DFT results

At the r2SCAN+rVV10 with HSE06 band edges level, a Na dopant on a Ba site in BaPtCl₆ [C2/c, monoclinic] (in equilibrium with the phases into which the crystal would decompose) (remark: further charges may be stable) shows a ΔHf (EF = E_VBM + Eg/2) of 1.11 eV.
At the r2SCAN+rVV10 level, BaSnF4 [P4/nmm] shows a formation energy of -3.39 eV atom⁻¹.
According to r2SCAN, the (10-1) surface of Sr4Ag2HgCd3V6O24 [C2/c] (remark: may be polar) has a surface energy γ of 0.88 J m-2.
According to r2SCAN, Ca₃Rh(CN)₃ [P6₃/m, hexagonal] (at 300 K) has a v_median of heat-carrying phonons of 2.7 km/s.
According to HSE06, SnGe₅Si₂ [Amm2, orthorhombic] has a computed direct gap Eg,dir of 0.296 eV.
At the r2SCAN with HSE06 band edges level, a Ru dopant on a Ga site in wurtzite GaN [P6₃mc, hexagonal] (in the growth that favours it most) (remark: further charges may be stable) shows a formation energy at the VBM for charge state +3 of 1.92 eV, a formation energy at the VBM for charge state +2 of 2.05 eV, a formation energy at the VBM for charge state +1 of 2.75 eV, a formation energy at the VBM for charge state 0 of 5.09 eV and a formation energy at the VBM for charge state -1 of 8.74 eV.
At the PBEsol level, Na₂ScSbSe₄ [P2/m, monoclinic] shows a lowest zone-center optical phonon frequency (negative if imaginary) of 63.72 cm-1.
At the r2SCAN level, YZnPO [P4/nmm, tetragonal] shows a formation energy relative to the convex hull of 37 meV per atom, an atomisation energy per atom of 5.01 eV atom⁻¹ and a ρ_calc of 5.12 g cm⁻³.